With r²SCAN+rVV10 and r²SCAN, we obtain for ZrMo$_2$O$_8$ in P$\bar{3}$m1, no. 164 a most intense Raman peak of 766 1/cm, a Raman peak area percent (strongest line) of 51, a Raman scattering efficiency S of the strongest mode of 720 ×10⁻⁹ per cm per sr, a total Raman scattering efficiency of 1400 ×10⁻⁹ per cm per sr and a Tr(ε$_∞$)/3 of 3.89.
With r²SCAN+rVV10 and r²SCAN, we obtain for LaGaSe$_2$ in Pm, no. 6 a most intense Raman peak of 136 1/cm, a Raman peak area percent (strongest line) of 36, a Raman scattering efficiency S of the strongest mode of 11000 ×10⁻⁹ per cm per sr, a total Raman scattering efficiency of 31000 ×10⁻⁹ per cm per sr and a Tr(ε$_∞$)/3 of 11.68.
Calculations on InAl$_3$Te$_4$ in P6$_3$mc, no. 186 with r²SCAN+rVV10 and r²SCAN yield a most intense Raman peak of 99 1/cm, a Raman peak area percent (strongest line) of 82, a Raman scattering efficiency S of the strongest mode of 6100 ×10⁻⁹ per cm per sr, a total Raman scattering efficiency of 7500 ×10⁻⁹ per cm per sr and a Tr(ε$_∞$)/3 of 7.39.
With r²SCAN+rVV10 and r²SCAN, we obtain for Se$_2$F in P1, no. 1 a most intense Raman peak of 105 1/cm, a Raman peak area percent (strongest line) of 22, a Raman scattering efficiency S of the strongest mode of 49000 ×10⁻⁹ per cm per sr, a total Raman scattering efficiency of 220000 ×10⁻⁹ per cm per sr and a Tr(ε$_∞$)/3 of 7.23.